Simulation summary

## ScIn3O6 in R32
MACE-MPA-0 (machine-learned potential) results
unit cell volume (hexagonal axes, Z = 6): 776.5 Å³

## GeTe2 in Pbcn
MACE-MPA-0 (machine-learned potential) results
unit cell volume (12 atoms): 365.8 Å³

## PtGeS in Pca21
r2SCAN results
unit cell volume: 205.3 Å³
number of atoms in the cell: 12
volume per atom: 17.11 Å³

## Mg-Pt compound Mg2Pt in Fm-3m
r2SCAN+rVV10 results
unit cell volume (Z = 4): 239.3 Å³
volume per atom: 19.94 Å³

## Zr-Ti-Sn compound ZrTi5Sn2 in I4/mmm
HISS results
unit cell volume: 297.0 Å³
number of formula units Z: 2

## cobalt boride CoB in Pnma
PET-OMat-S (machine-learned potential) results
unit cell volume (8 atoms): 62.14 Å³
volume per atom: 7.767 Å³

## LaSc2S4Br in P4/mmm
PBE results
unit cell volume: 237.8 Å³
number of atoms in the cell: 8
volume per atom: 29.72 Å³

## CsPbSn in I-42m
r2SCAN results
unit cell volume (Z = 8): 1161 Å³

## ReIr in P-6m2
r2SCAN results
unit cell volume (2 atoms): 28.66 Å³

## Ti-Co compound Ti5Co11 in P4mm
PBEsol results
unit cell volume: 184.0 Å³
number of formula units Z: 1

## KMoO3(OH) in P212121
r2SCAN results
unit cell volume: 429.5 Å³
number of formula units Z: 4

## Ag-Cu-Ru compound Ag2CuRu in P4mm
HSE03 results
unit cell volume: 60.17 Å³
number of atoms in the cell: 4